First-principles data

formula, space group, functional, result
Co6FePt, Fm-3m, PET-OMat-S (machine-learned potential), unit-cell volume (Z = 4) 374.6 Å³
AuBa2Ga3Pt4, P-4m2, r²SCAN, unit-cell volume 213.4 Å³; number of atoms in the cell 10
CaO6SrTi2, I-42m, PET-OMat-S (machine-learned potential), unit-cell volume 237.3 Å³; number of atoms in the cell 20; volume per atom 11.86 Å³
half-Heusler AuBiCa, -, GGA-PBEsol, unit-cell volume (Z = 4) 321.2 Å³
HfNiRu5Zn, Amm2, r²SCAN, unit-cell volume 224.7 Å³; number of formula units Z 2
F6TiW, P-1, r²SCAN, unit-cell volume (8 atoms) 110.6 Å³
ORhSe, Pnma, r²SCAN+rVV10, unit-cell volume 365.0 Å³; number of formula units Z 8; volume per atom 15.21 Å³
Bi2MgMn, P4/nmm, GGA-PBEsol, unit-cell volume (Z = 2) 189.8 Å³; volume per atom 23.73 Å³
Cr3Fe2O12, P-1, r²SCAN+U, unit-cell volume (34 atoms) 457.3 Å³
Fe2Ru3Si, P-3m1, r²SCAN, unit-cell volume (6 atoms) 76.74 Å³
Al3Mo4Pt, Cmm2, r²SCAN+SOC, unit-cell volume 242.9 Å³; number of formula units Z 2
GaIn3S3Se3, R3, GGA-PBEsol, unit-cell volume (hexagonal axes) 679.1 Å³; number of formula units Z 3